Computed values

Task: estimate the r²SCAN result for tetragonal As2 Ba1 Co1 Ni1 in I-4m2, tetragonal.
Answer: lowest optical phonon at the zone centre (negative if imaginary) 93.00 cm⁻¹

Task: estimate the r2SCAN shifted to the HSE06 gap result for orthorhombic Fe3 O3 S2 Sr2 in Pbam, orthorhombic.
Answer: onset of direct absorption at 1 per μm 3.12 eV, calculated onset above band gap 0.03 eV, onset of direct absorption at 10 per μm 3.14 eV, direct absorption at 589 nm 0.00 per μm and efficiency of an ideal solar cell 0.5 μm thick by direct absorption 3.3 %

Q: What does HSE give for tetragonal Br3 K2 Na1 in I4/mmm, tetragonal (on the lattice of NaK2Cl3)?
A: The calculated band gap is 5.83 eV.

Q: What does TASK give for orthorhombic Rh3 Ti2 in Immm, orthorhombic?
A: The calculated band gap is 0.00 eV.